Computed values

When LaTe2 [Pma2, orthorhombic] is calculated with r²SCAN+SOC (remark: The undoped crystal's own electrons and holes change the coefficient by 10 μV/K or more up to 10²⁰ per cm³ at 300 K, up to 10²⁰ at 600 K and up to 10²⁰ at 900 K, and the second set's often at heavier doping and lower temperature too. Those values hang on the overlap, and on giving electrons and holes the same relaxation time. r2SCAN can close a real gap. HSE06 gives these bands no gap), the thermopower of the undoped material at 300 K assuming DOS-proportional scattering is 90 μV K⁻¹, the thermopower of the undoped material at 600 K assuming DOS-proportional scattering is 108 μV K⁻¹ and the thermopower of the undoped material at 900 K assuming DOS-proportional scattering is 104 μV K⁻¹. We ran r²SCAN+rVV10 shifted to the HSE06 gap on Ba3GeTe4 [Pmn21, orthorhombic] and found that its computed blueshift of the absorption onset from the bandgap is 0.24 eV, its threshold energy for direct absorption of 10 per micrometer is 2.91 eV, its direct-transition absorption coefficient α(589 nm) is 0.00 per μm and its theoretical maximum power conversion efficiency of a 0.5 μm thick solar cell from direct absorption is 11.0 %. When C16H12CoN2O6 [P21/c, monoclinic] is calculated with r²SCAN+rVV10, the mh* (∥ layers) is 8.6 m₀, the hole density-of-states effective mass is 5.0 m₀, the effective density of states in the valence band at 300 K is 2.8e+20 per cm³, the VB1–VB2 splitting in the spin channel of the VBM is 0.00 eV and the absolute energy difference between the majority- and minority-spin VBMs is 0.65 eV. We ran r2SCAN on SnPd4La2Sb3 [P-4m2, tetragonal] and found that its absorption cross section per particle volume (C_abs/V) for a small sphere immersed in water, 400 to 700 nm is 19 μm²/μm³ and its absorption cross section per particle volume (C_abs/V) for a small sphere immersed in water, 700 to 1350 nm is 8.1 μm²/μm³. When electrons in SrRb2P2O7 [C2/c, monoclinic] is calculated with HSE06+SOC, the Seebeck coefficient (1e+18 cm⁻³ doping, 900 K) is -542 μV K⁻¹, the Seebeck coefficient (1e+19 cm⁻³ doping, 900 K) is -345 μV K⁻¹ and the Seebeck coefficient (1e+20 cm⁻³ doping, 900 K) is -159 μV K⁻¹. We ran r²SCAN+rVV10 on P6422 TaSi2(10-11) on P-4m2 InGaSb2(100) [zincblende (110)] and found that its minimum interfacial distance is 2.53 angstrom and its interfacial dipole shift is 0.47 eV. We ran HSE06 on CuCaGe [P-6m2, hexagonal] and found that its computed band-gap energy is 0.00 eV. When LiSbSiO5 [C2/c, monoclinic] is calculated with r2SCAN, the conduction-band effective mass is 0.47 m₀. We ran r²SCAN+rVV10 on BiSb3Se6 [P21/m, monoclinic] and found that its Bi phonon band center is 65 cm⁻¹, its Sb phonon band center is 100 cm⁻¹ and its Se phonon band center is 122 cm⁻¹. When a V_S center in Al4CaS7 [Pmn21, orthorhombic] (Wyckoff site 4b, x = 0.12, y = 0.31, z = 0.31, growth conditions minimizing the defect formation energy) is calculated with r²SCAN with HSE06 band edges (remark: further charges may be stable), the defect formation energy E^f for a mid-gap Fermi level is 1.16 eV. We ran r2SCAN on Mg2BaSi2O7 [C2/c, monoclinic] and found that its n(Ba 5p) per atom summed over filled states is 5.9, its Ba 5p-band center vs. VBM (occupied states) is -10.00 eV, its n(Si 3p) per atom summed over filled states is 0.9, its Si 3p-band center vs. VBM (occupied states) is -3.57 eV, its n(O 2p) per atom summed over filled states is 5.3 and its O 2p-band center vs. VBM (occupied states) is -2.00 eV. When TiBr2Cl [Amm2, orthorhombic] is calculated with r²SCAN+U+rVV10, the magnetic moment is 0.00 μB per atom. When an In_Hg center in cinnabar HgTe (in the growth environment that most promotes this defect) is calculated with r²SCAN+rVV10 with HSE06 band edges (remark: further charges may be stable), the defect formation energy E^f for a mid-gap Fermi level is 0.40 eV. We ran BEEF-vdW on HfPdMn [I4mm] (remark: not the ground state) and found that its ΔHf is -0.34 eV per atom. We ran r²SCAN+rVV10 on Ba4SbPCl2 [P2/m, monoclinic] and found that its computed direct gap Eg^dir is 0.96 eV and its computed Eg^SOC is 0.90 eV. When a (100) film of ZrPd2Zn2 (about 11 Å thick (on the ordered crystal's own axes), with Pt for the outermost Pd) is calculated with r2SCAN, the WF is 4.67 eV. When GaZn2Y2 [Cmmm, orthorhombic] is calculated with r2SCAN, the average QTAIM charge of Y is 1.52 e, the average QTAIM charge of Zn is -0.88 e and the average QTAIM charge of Ga is -1.28 e. When Rh3Pt3Co4Mg3Cu13O26 [R3, rhombohedral] is calculated with r²SCAN+U, the V/N is 11.1 Å³/atom. We ran r2SCAN on MoVAs4 [Cm, monoclinic] and found that its partial DOS of V 3d states at EF per eV and V atom is 0.70, its partial DOS of Mo 4d states at EF per eV and Mo atom is 0.48, its partial DOS of As 4s states at EF per eV and As atom is 0.014 and its partial DOS of As 4p states at EF per eV and As atom is 0.086. We ran r2SCAN on ZnCo4Ge6 [I-42m, tetragonal] and found that its shear modulus μ is 75.0 GPa, its tensile modulus is 192 GPa, its lateral contraction ratio ν is 0.28, its ρ is 7.73 g/cm³, its bulk modulus is 145 GPa and its universal anisotropy index A^U is 0.35. When a Cl_Se center in SnAuScS2Se [Cmcm, orthorhombic] (1 in every 6 substituted) is calculated with HSE06, the computed largest eigenvalue gap in the neighborhood of the Fermi level is 0.738 eV and the computed E_gap (HOMO-LUMO) is 0.000 eV. We ran r2SCAN on BaSrSi [Pnma] (at 600 K) and found that its lattice contribution to the thermal conductivity parallel to a is 0.68 W/m-K, its κ_lat (b axis) is 0.72 W/m-K and its lattice thermal conductivity κl in the c direction is 0.62 W/m-K. When MgLi2C2O6 [R-3, rhombohedral] is calculated with HSE06@PBE, the computed band-gap energy is 6.62 eV. We ran r2SCAN on Al9Fe2Sr [P6/mmm, hexagonal] and found that its plasma frequency ωp is 2.50 eV, its rms electron group velocity at EF is 3.19 ×10⁵ m/s, its product of resistivity and mean free path is 29.5 ×10⁻¹⁶ Ω m², its ωp,min is 2.04 eV, its maximum Drude plasma frequency is 2.71 eV and its ρ × λ (best axis) is 26.9 ×10⁻¹⁶ Ω m². We ran r2SCAN on Al4Cu2Ag [Cmmm, orthorhombic] and found that its V/N is 15.2 Å³/atom. We ran r²SCAN+U on TiCoTeO6 [P-31c, trigonal] and found that its hole effective mass mh* in the (001) plane is 5.0 m₀ and its hole effective mass along [001] is 37 m₀. When Tl3In3GeBr8 [R-3m] is calculated with r²SCAN+rVV10, the dNN(Ge–Br) is 2.85 angstrom, the dNN(In–Br) is 3.25 angstrom and the dNN(Tl–Br) is 3.28 angstrom. When Sc2SiSe [R-3m, rhombohedral] is calculated with r2SCAN, the CIELAB lightness L* is 70, the a* is 3, the CIELAB b* is 3 and the C*ab is 4. We ran r2SCAN on SnRh5Sc2 [Pbam, orthorhombic] and found that its CIELAB lightness L* is 79, its a* is -2, its CIELAB b* is -1 and its C*ab is 2. We ran MS2 on alpha-Al2O3 and found that its ΔHf is -3.16 eV per atom. As measured, it has a formation enthalpy of -399.09 kcal/mol (corundum (α), 298 K). When UEr2Sr3As6 [C2/m, monoclinic] is calculated with r²SCAN+rVV10 (remark: 4f levels left out), the hull distance is 36 meV atom⁻¹, the ρ is 6.66 g/cm³ and the E_form (SOC) is -1.442 eV per atom. When Cmcm ZrSi2(010) on P4/nmm LaSF(001) is calculated with r²SCAN+rVV10 with HSE06 band edges (remark: this method failed a lab check: a barrier's change between two metals on one substrate), the n-type SBH is -0.19 eV and the p-type SBH is 2.55 eV.